| Crystal | Space group | Functional | Result |
|---|---|---|---|
| Ti4IrPd | P4/mmm | r2SCAN meta-GGA | PDOS(E_F) of titanium 3d orbitals per eV per atom of Ti 0.49; PDOS(E_F) of iridium 5d orbitals per eV per atom of Ir 0.24; PDOS(E_F) of palladium 4d orbitals per eV per atom of Pd 0.25 |
| NiCuAl2 | Fm-3m | r2SCAN meta-GGA | PDOS(E_F) of nickel 3d orbitals per eV per atom of Ni 0.24; PDOS(E_F) of copper 3d orbitals per eV per atom of Cu 0.061; PDOS(E_F) of aluminum 3p orbitals per eV per atom of Al 0.20 |
| Pd5AuSn3 | P6_3/mcm | r2SCAN meta-GGA | PDOS(E_F) of palladium 4d orbitals per eV per atom of Pd 0.21; PDOS(E_F) of gold 5d orbitals per eV per atom of Au 0.071; PDOS(E_F) of tin 5s orbitals per eV per atom of Sn 0.051; PDOS(E_F) of tin 5p orbitals per eV per atom of Sn 0.33 |
| TaMn4Ru | F-43m | r2SCAN meta-GGA | PDOS(E_F) of tantalum 5d orbitals per eV per atom of Ta 0.50; PDOS(E_F) of manganese 3d orbitals per eV per atom of Mn 0.58; PDOS(E_F) of ruthenium 4d orbitals per eV per atom of Ru 0.57 |
| Ni5AsSe2 | I4/mmm | r2SCAN+rVV10 | PDOS(E_F) of nickel 3d orbitals per eV per atom of Ni 0.81; PDOS(E_F) of arsenic 4s orbitals per eV per atom of As 0.033; PDOS(E_F) of arsenic 4p orbitals per eV per atom of As 0.40; PDOS(E_F) of selenium 4p orbitals per eV per atom of Se 0.48 |
| Cu2GaSe3 | Cc | r2SCAN meta-GGA | PDOS(E_F) of copper 3d orbitals per eV per atom of Cu 0.55; PDOS(E_F) of gallium 4s orbitals per eV per atom of Ga 0.011; PDOS(E_F) of gallium 4p orbitals per eV per atom of Ga 0.045; PDOS(E_F) of selenium 4p orbitals per eV per atom of Se 0.52 |
| CaAgGa2 | Pnma | r2SCAN meta-GGA | PDOS(E_F) of calcium 3d orbitals per eV per atom of Ca 0.31; PDOS(E_F) of silver 4d orbitals per eV per atom of Ag 0.056; PDOS(E_F) of gallium 4s orbitals per eV per atom of Ga 0.027; PDOS(E_F) of gallium 4p orbitals per eV per atom of Ga 0.40 |
| BaPd3Si2 | P6/mmm | r2SCAN meta-GGA | PDOS(E_F) of barium 5d orbitals per eV per atom of Ba 1.16; PDOS(E_F) of palladium 4d orbitals per eV per atom of Pd 0.26; PDOS(E_F) of silicon 3p orbitals per eV per atom of Si 0.51 |
| YCu | Cmcm | r2SCAN meta-GGA | PDOS(E_F) of yttrium 4d orbitals per eV per atom of Y 1.18; PDOS(E_F) of copper 3d orbitals per eV per atom of Cu 0.075 |
| SmCoGa5 | P4/mmm | r2SCAN meta-GGA | PDOS(E_F) of samarium 5d orbitals per eV per atom of Sm 0.30; PDOS(E_F) of cobalt 3d orbitals per eV per atom of Co 0.51; PDOS(E_F) of gallium 4s orbitals per eV per atom of Ga 0.031; PDOS(E_F) of gallium 4p orbitals per eV per atom of Ga 0.16 |
| Co2Si3 | P-4c2 | r2SCAN meta-GGA | PDOS(E_F) of cobalt 3d orbitals per eV per atom of Co 0.79; PDOS(E_F) of silicon 3p orbitals per eV per atom of Si 0.20 |
| SrPt2Sn4 | Pnma | r2SCAN meta-GGA | PDOS(E_F) of strontium 4d orbitals per eV per atom of Sr 0.24; PDOS(E_F) of platinum 5d orbitals per eV per atom of Pt 0.34; PDOS(E_F) of tin 5s orbitals per eV per atom of Sn 0.17; PDOS(E_F) of tin 5p orbitals per eV per atom of Sn 0.34 |
| Ca6O5F | C2/m | r2SCAN meta-GGA | PDOS(E_F) of calcium 3d orbitals per eV per atom of Ca 0.33; PDOS(E_F) of oxygen 2p orbitals per eV per atom of O 0.013; PDOS(E_F) of fluorine 2p orbitals per eV per atom of F 0.011 |
| Ba2DyCu4O8 | Cmmm | r2SCAN meta-GGA | PDOS(E_F) of barium 5d orbitals per eV per atom of Ba 0.012; PDOS(E_F) of dysprosium 5d orbitals per eV per atom of Dy 0.005; PDOS(E_F) of copper 3d orbitals per eV per atom of Cu 0.25; PDOS(E_F) of oxygen 2p orbitals per eV per atom of O 0.13 |
| Ti6PtSn | Pm-3 | r2SCAN meta-GGA | PDOS(E_F) of titanium 3d orbitals per eV per atom of Ti 1.16; PDOS(E_F) of platinum 5d orbitals per eV per atom of Pt 0.16; PDOS(E_F) of tin 5s orbitals per eV per atom of Sn 0.010; PDOS(E_F) of tin 5p orbitals per eV per atom of Sn 0.17 |
| Pd2InSe3 | P-3m1 | r2SCAN meta-GGA | PDOS(E_F) of palladium 4d orbitals per eV per atom of Pd 0.37; PDOS(E_F) of indium 5s orbitals per eV per atom of In 0.11; PDOS(E_F) of indium 5p orbitals per eV per atom of In 0.28; PDOS(E_F) of selenium 4p orbitals per eV per atom of Se 0.34 |
| La8CO4N3 | R-3m | r2SCAN meta-GGA | PDOS(E_F) of lanthanum 5d orbitals per eV per atom of La 0.43; PDOS(E_F) of lanthanum 4f orbitals per eV per atom of La 0.069; PDOS(E_F) of carbon 2p orbitals per eV per atom of C 0.10; PDOS(E_F) of oxygen 2p orbitals per eV per atom of O 0.036; PDOS(E_F) of nitrogen 2p orbitals per eV per atom of N 0.042 |
| Y5MgZn6 | Immm | r2SCAN meta-GGA | PDOS(E_F) of yttrium 4d orbitals per eV per atom of Y 1.00; PDOS(E_F) of zinc 3d orbitals per eV per atom of Zn 0.013 |
| Th2U2N7 | Fd-3m | r2SCAN meta-GGA | PDOS(E_F) of thorium 6d orbitals per eV per atom of Th 0.050; PDOS(E_F) of thorium 5f orbitals per eV per atom of Th 0.26; PDOS(E_F) of uranium 6d orbitals per eV per atom of U 0.014; PDOS(E_F) of uranium 5f orbitals per eV per atom of U 0.46; PDOS(E_F) of nitrogen 2p orbitals per eV per atom of N 0.62 |
| Hf4ZnC2Bi | P-6m2 | r2SCAN meta-GGA | PDOS(E_F) of hafnium 5d orbitals per eV per atom of Hf 0.59; PDOS(E_F) of zinc 3d orbitals per eV per atom of Zn 0.018; PDOS(E_F) of carbon 2p orbitals per eV per atom of C 0.10; PDOS(E_F) of bismuth 6s orbitals per eV per atom of Bi 0.048; PDOS(E_F) of bismuth 6p orbitals per eV per atom of Bi 0.46 |
| Mg2Ir3Zn | P6_3/mmc | r2SCAN meta-GGA | PDOS(E_F) of iridium 5d orbitals per eV per atom of Ir 1.03; PDOS(E_F) of zinc 3d orbitals per eV per atom of Zn 0.033 |
| YbAlB4 | Pbam | r2SCAN meta-GGA | PDOS(E_F) of ytterbium 5d orbitals per eV per atom of Yb 0.15; PDOS(E_F) of ytterbium 4f orbitals per eV per atom of Yb 1.10; PDOS(E_F) of aluminum 3p orbitals per eV per atom of Al 0.045; PDOS(E_F) of boron 2p orbitals per eV per atom of B 0.12 |
| Na2TlCdF8 | Pmmm | r2SCAN meta-GGA | PDOS(E_F) of thallium 6s orbitals per eV per atom of Tl 0.001; PDOS(E_F) of thallium 6p orbitals per eV per atom of Tl 0.006; PDOS(E_F) of cadmium 4d orbitals per eV per atom of Cd 0.39; PDOS(E_F) of fluorine 2p orbitals per eV per atom of F 0.76 |
| Er6Zn23 | Fm-3m | r2SCAN meta-GGA | PDOS(E_F) of erbium 5d orbitals per eV per atom of Er 0.72; PDOS(E_F) of zinc 3d orbitals per eV per atom of Zn 0.008 |
| K2MnCr2Te6 | C2/m | r2SCAN+rVV10 | PDOS(E_F) of manganese 3d orbitals per eV per atom of Mn 0.30; PDOS(E_F) of chromium 3d orbitals per eV per atom of Cr 0.094; PDOS(E_F) of tellurium 5s orbitals per eV per atom of Te 0.008; PDOS(E_F) of tellurium 5p orbitals per eV per atom of Te 0.27 |
| TiIrZn | P-3m1 | r2SCAN meta-GGA | PDOS(E_F) of titanium 3d orbitals per eV per atom of Ti 0.28; PDOS(E_F) of iridium 5d orbitals per eV per atom of Ir 0.23; PDOS(E_F) of zinc 3d orbitals per eV per atom of Zn 0.004 |
| Y2ZnGe2 | C2/m | r2SCAN meta-GGA | PDOS(E_F) of yttrium 4d orbitals per eV per atom of Y 0.52; PDOS(E_F) of zinc 3d orbitals per eV per atom of Zn 0.016; PDOS(E_F) of germanium 4s orbitals per eV per atom of Ge 0.019; PDOS(E_F) of germanium 4p orbitals per eV per atom of Ge 0.21 |
| Y2Zn2Sn | P4/mbm | r2SCAN meta-GGA | PDOS(E_F) of yttrium 4d orbitals per eV per atom of Y 0.51; PDOS(E_F) of zinc 3d orbitals per eV per atom of Zn 0.009; PDOS(E_F) of tin 5s orbitals per eV per atom of Sn 0.018; PDOS(E_F) of tin 5p orbitals per eV per atom of Sn 0.15 |
| Y2Mn3Ge4 | Cmce | r2SCAN meta-GGA | PDOS(E_F) of yttrium 4d orbitals per eV per atom of Y 0.47; PDOS(E_F) of manganese 3d orbitals per eV per atom of Mn 0.44; PDOS(E_F) of germanium 4s orbitals per eV per atom of Ge 0.021; PDOS(E_F) of germanium 4p orbitals per eV per atom of Ge 0.20 |
| Co3Zn5 | Cmmm | r2SCAN meta-GGA | PDOS(E_F) of cobalt 3d orbitals per eV per atom of Co 0.37; PDOS(E_F) of zinc 3d orbitals per eV per atom of Zn 0.008 |
| Ba2PdPt3In4 | P-4m2 | r2SCAN meta-GGA | PDOS(E_F) of barium 5d orbitals per eV per atom of Ba 0.53; PDOS(E_F) of palladium 4d orbitals per eV per atom of Pd 0.22; PDOS(E_F) of platinum 5d orbitals per eV per atom of Pt 0.29; PDOS(E_F) of indium 5s orbitals per eV per atom of In 0.089; PDOS(E_F) of indium 5p orbitals per eV per atom of In 0.64 |
| Ta2Fe5SiB2 | P4/mbm | r2SCAN meta-GGA | PDOS(E_F) of tantalum 5d orbitals per eV per atom of Ta 0.27; PDOS(E_F) of iron 3d orbitals per eV per atom of Fe 0.41; PDOS(E_F) of silicon 3p orbitals per eV per atom of Si 0.039; PDOS(E_F) of boron 2p orbitals per eV per atom of B 0.059 |